Lu$_{3}$Pd$_{6}$Ag$_{2}$Au (No. 12) was studied in HSE06, where its density of states N(E) averaged over approximately E$_{F}$ ± 0.4 eV equals 0.257 states/eV per atom and its mixing energy relative to LuPd$_{2}$Ag and LuPd$_{2}$Au in the P4/mmm structure equals -1.201 meV atom⁻¹.
RbCoH4 (C2/m) was studied in r2SCAN shifted to the HSE06 gap, where its calculated absorption threshold measured from the band-gap energy equals 0.28 eV, its direct absorption onset at α = 10 μm⁻¹ equals 2.50 eV, its α at 589 nm (direct transitions only) equals 0.00 per μm and its photovoltaic efficiency limit of a 0.5 μm film from direct optical transitions equals 14.0 %.
Within r2SCAN+rVV10, C32H30Fe2N4O2 (P-1) is found to have a formation energy per atom of 0.0 eV atom⁻¹.
Within r2SCAN, $\mathrm{Mg_{Zn}}$–$\mathrm{Mg_{Zn}}$ in zincite (ZnO) is found to have a lowest total energy found for defects 4.56 Å apart minus that of the nearest pair in the 0 charge state of 0.00 eV.
Within r2SCAN, La2Zn4Ge3Si (P-4m2) is found to have a ⟨q$_{Bader}$⟩(La) of 1.53 e, a ⟨q$_{Bader}$⟩(Zn) of 0.03 e, a ⟨q$_{Bader}$⟩(Ge) of -0.84 e and a ⟨q$_{Bader}$⟩(Si) of -0.65 e.
olivine-type Ca$_{2}$SiS$_{4}$ was studied in r2SCAN, where its temperature derivative of the valence band maximum energy at 300 K without thermal expansion equals 0.42 meV/K, its zero-point shift ΔE$_{VBM}$ without lattice expansion equals 143 meV and its valence band edge shift at 300 K (fixed lattice) equals 222 meV.
UK3Cl7 (Cm, No. 8) was studied in r2SCAN+U, where its formation energy per atom equals -2.2 eV atom⁻¹.
Sr$_{2}$LaMg$_{9}$ (No. 166) was studied in r2SCAN, where its unscreened free-carrier plasma energy ħω_p equals 3.49 eV, its smallest eigenvalue of the unscreened plasma frequency tensor equals 3.38 eV, its first (lowest) plasmon energy equals 9.94 eV, its −ε′/ε″ (633 nm) equals 0.91, its solar-weighted absorptance of an optically thick sample equals 30 % and its T$_{vis}$ of a 10 nm film equals 36 %.
Within OFR2, BaAu$_{3}$Si (No. 107) is found to have a V/N of 22 Å³ per atom.
Within r2SCAN, CuAsTe (No. 62) is found to have a single-axis rms displacement u$_{rms}$ (Cu, 0 K) of 0.049 Å, a single-axis rms displacement u$_{rms}$ (As, 0 K) of 0.044 Å and a single-axis rms displacement u$_{rms}$ (Te, 0 K) of 0.039 Å.
Within r2SCAN with HSE06 band edges, $\mathrm{Cu_{i}}$ in monoclinic WO$_{3}$ (No. 14) (remark: further charges may be stable) is found to have a N$_{unpaired}$ (q = +3) of 0.00, a N$_{unpaired}$ (q = +2) of 1 and a N$_{unpaired}$ (q = +1) of 0.00.
Within r2SCAN, CeCo4B (P6/mmm) is found to have an ε$_{2}$^inter(0.5 eV) of 81, an ε$_{2}$^inter(0.75 eV) of 47, an ε$_{2}$^inter(1 eV) of 46, an ε$_{2}$^inter(1.25 eV) of 37, an ε$_{2}$^inter(1.5 eV) of 32 and an ε$_{2}$^inter(2 eV) of 26.
a hcp Tl(10$\bar{1}$0) slab (Tl-terminated, with Tl beneath) was studied in r2SCAN, where its outward relaxation of surface Tl atoms relative to the slab center equals -0.16 Å.
La$_{5}$AgS$_{8}$ (No. 82) (biaxially strained by +1.6% in the (100) plane, cell otherwise fixed) was studied in HSE06, where its calculated smallest valence-to-conduction band gap at the same k-point equals 2.827 eV, its strain-induced change in total energy equals 5.041 meV atom⁻¹ and its average in-plane normal stress (+ tensile, − compressive) equals 2.272 GPa.
a R$\bar{3}$m BaTiF$_{6}$(11$\bar{2}$0)/P$\bar{3}$m1 Ge$_{2}$Sb$_{2}$Te$_{5}$(0001) heterostructure was studied in r2SCAN+rVV10 with HSE06 band edges, where its VBO (BaTiF$_{6}$ − Ge$_{2}$Sb$_{2}$Te$_{5}$) equals -5.87 eV and its CBO (BaTiF$_{6}$ − Ge$_{2}$Sb$_{2}$Te$_{5}$) equals 0.43 eV.
Sc$_{4}$PdNi$_{2}$Cu (No. 166) ((10$\bar{1}$0)-plane biaxial strain: +1%) was studied in r2SCAN, where its lowest ω$_{opt}$(Γ) (< 0 if imaginary) equals 71.39 cm⁻¹.
an AgZnInSe$_{3}$(0 1 0) slab (No. 20) was studied in r2SCAN+rVV10, where its specific surface energy equals 0.6 J m⁻².
Y2GeAs (Cmcm) was studied in r2SCAN, where its phonon-limited resistivity along the most conductive direction at 300 K equals 37.48 μΩ·cm.
N-type conduction in NaCs2AsO4 (P2_1/m, No. 11) was studied in r2SCAN with spin–orbit coupling, where its thermopower at 300 K for a doping level of 1e+18 cm⁻³ equals -381 μV K⁻¹, its thermopower at 300 K for a doping level of 1e+19 cm⁻³ equals -192 μV K⁻¹ and its thermopower at 300 K for a doping level of 1e+20 cm⁻³ equals -58 μV K⁻¹.
YMnRuSi$_{2}$ (No. 119) was studied in HISS, where its density of states N(E) averaged over approximately E$_{F}$ ± 0.4 eV equals 0.275 states/eV per atom, its spin polarisation near the Fermi level equals -0.43 %, its largest single-site spin moment (m$_{max}$) equals 3.916 Bohr magnetons and its mixing energy relative to YMn$_{2}$Si$_{2}$ and YRu$_{2}$Si$_{2}$ in the I4/mmm structure equals 28.90 meV atom⁻¹.
Within v2-sregTM, LaAmI$_{6}$ (No. 147) (SL with (m, n) = (2, 2)) is found to have a largest single-site spin moment (m$_{max}$) of 6.255 Bohr magnetons.
MgMnGa$_{2}$O$_{6}$ (No. 146) (evaluated at temperature T = 300 K) was studied in r2SCAN+U, where its κ$_{ph}$ equals 12 W/mK, its lattice thermal conductivity κ$_{pure}$ of isotopically pure material equals 12 W/mK, its polycrystalline lattice thermal conductivity (100 nm grain size) equals 6.6 W/mK, its phonon thermal diffusivity D$_{ph}$ equals 3.9 mm²/s, its volumetric heat capacity at constant volume equals 3.11 MJ/(m³ K) and its heat-capacity-weighted anharmonic phonon linewidth as a percentage of frequency equals 1.4.
Zr5Ge3 (P63/mcm) was studied in r2SCAN, where its a-axis plasma energy equals 2.4 eV and its ω$_{p}$ (E ∥ c) equals 3.5 eV.
The (001) surface of YKGeS4 (P2_1, No. 4) (outermost layer K, subsurface S) was studied in r2SCAN+rVV10, where its specific surface energy equals 0.3 J m⁻².
Within r2SCAN+rVV10, W(110) bonded to MoSi-ended Mo$_{5}$Si$_{3}$(110) (W5Si3 structure) is found to have a separation work of 5.00 J m⁻², an adhesion energy W$_{ad}$ (capped at twice the metal's surface energy) of 5.00 J m⁻², a Young's contact angle of 74 deg and a vertical distance across the interface of 2.07 Å.
The O 1s level in powellite (CaMoO$_{4}$) was studied in HSE06, where its core-level binding energy referenced to the VBM equals 526.61 eV.
Within r2SCAN+U, Tl$_{3}$PuBr$_{6}$ (No. 14) is found to have a magnitude of the Pu spin magnetic moment with spin-orbit coupling of 4.64 Bohr magnetons and a spin contribution to the total magnetic moment with SOC of 4.85 μB per formula unit.
Negative charge carriers (e⁻) in C$_{6}$H$_{3}$CsN$_{2}$O$_{6}$ (No. 2) was studied in HSE06 with spin–orbit coupling, where its thermopower at 900 K for a doping level of 1e+18 cm⁻³ equals -727 μV K⁻¹, its thermopower at 900 K for a doping level of 1e+19 cm⁻³ equals -528 μV K⁻¹, its thermopower at 900 K for a doping level of 1e+20 cm⁻³ equals -329 μV K⁻¹ and its thermopower at 900 K for a doping level of 1e+21 cm⁻³ equals -119 μV K⁻¹.
Hf$_{2}$FeCu (No. 225) was studied in r2SCAN, where its wavelength at the reflectance minimum equals 390 nm and its reflectivity at the bottom of the spectral dip equals 39 %.
Within r2SCAN+rVV10 with HSE06 band edges, a Cmc2$_{1}$ Ca$_{3}$Ti$_{2}$O$_{7}$(100)/F$\bar{4}$3m CuBr(100) heterostructure is found to have a VBO (Ca$_{3}$Ti$_{2}$O$_{7}$ − CuBr) of -1.82 eV and a CBO (Ca$_{3}$Ti$_{2}$O$_{7}$ − CuBr) of 0.02 eV.
Within r2SCAN, melt-quenched amorphous Ca$_{55}$Mg$_{45}$ (remark: a learned potential made the glass) is found to have a specific heat capacity in the harmonic approximation at 100 K of 0.549 J g⁻¹ K⁻¹, a specific heat capacity in the harmonic approximation at 150 K of 0.649 J g⁻¹ K⁻¹, a specific heat capacity in the harmonic approximation at 200 K of 0.692 J g⁻¹ K⁻¹, a specific heat capacity in the harmonic approximation at 250 K of 0.714 J g⁻¹ K⁻¹, a specific heat capacity in the harmonic approximation at 300 K of 0.726 J g⁻¹ K⁻¹ and a specific heat capacity in the harmonic approximation at 400 K of 0.739 J g⁻¹ K⁻¹.
$\mathrm{P_{Se}}$ in BaSe$_{3}$ (No. 113) (Wyckoff site 2c, atomic coordinates 0, 0.5, 0.17) was studied in HSE06, where its ε(1+/0) − E$_{v}$ equals 0.17 eV, its E$_{c}$ − ε(1+/0) equals 1.75 eV, its ε(0/1-) − E$_{v}$ equals 0.92 eV and its E$_{c}$ − ε(0/1-) equals 0.99 eV.